* PdAu<sub>6</sub>Al<sub>2</sub> (C2/m, monoclinic): r2SCAN meta-GGA unsigned quadrupole coupling constant (QCC) of Al 4.52 MHz, highest Al NQR frequency 1.24 MHz
* Pd<sub>6</sub>Ge<sub>2</sub>Si (P-62m, hexagonal): r2SCAN meta-GGA 400–700 nm absorption cross section per volume of a sphere in water in the small-particle limit 14 μm²/μm³, 700–1350 nm absorption cross section per volume of a sphere in water in the small-particle limit 6.0 μm²/μm³